{"formula": "MgCdZnO3", "sg": "P3m1, trigonal", "xc": "MACE-MPA-0 (machine-learned potential)", "unit-cell volume (Z = 2) [Å³]": 165.3, "volume per atom [Å³]": 13.77}
{"formula": "Ti4NiBi2", "sg": "I4/mcm, tetragonal", "xc": "r2SCAN", "unit-cell volume (Z = 4) [Å³]": 543.8, "volume per atom [Å³]": 19.42}
{"formula": "orthorhombic barium dichloride", "sg": "Pnma, orthorhombic", "xc": "PET-MAD-S 1.6 (machine-learned potential)", "unit-cell volume (Z = 4) [Å³]": 355.8, "volume per atom [Å³]": 29.65}
{"formula": "Ti3CN2", "sg": "P-3m1, trigonal", "xc": "r2SCAN", "unit-cell volume [Å³]": 58.17, "number of atoms in the cell": 6}
{"formula": "Rb2NiF5", "sg": "P4/mmm, tetragonal", "xc": "r2SCAN+U", "unit-cell volume (Z = 1) [Å³]": 143.8}
{"formula": "Cs2ZnMnCl6", "sg": "Fm-3m, cubic", "xc": "r2SCAN+U+rVV10", "unit-cell volume [Å³]": 1017, "number of formula units Z": 4}
{"formula": "lead sulphide (PbS)", "sg": "Pnma, orthorhombic", "xc": "r2SCAN+rVV10", "unit-cell volume (Z = 4) [Å³]": 209.6, "volume per atom [Å³]": 26.20}
{"formula": "Ca2Pd4As3", "sg": "P-62m, hexagonal", "xc": "r2SCAN", "unit-cell volume (Z = 4) [Å³]": 669.2}
{"formula": "MnZrO3", "sg": "R3c, rhombohedral", "xc": "MACE-MPA-0 (machine-learned potential)", "unit-cell volume (hexagonal axes, 30 atoms) [Å³]": 391.7}
{"formula": "MgScGaC2", "sg": "P-4m2, tetragonal", "xc": "rSCAN", "unit-cell volume (Z = 1) [Å³]": 72.42}
{"formula": "Bi2P2S3", "sg": "R-3m", "xc": "RPBE", "unit-cell volume (hexagonal axes) [Å³]": 513.7, "number of formula units Z": 3, "volume per atom [Å³]": 24.46}
{"formula": "HoP5O14", "sg": "C2/c", "xc": "r2SCAN", "unit-cell volume [Å³]": 2042, "number of formula units Z": 8}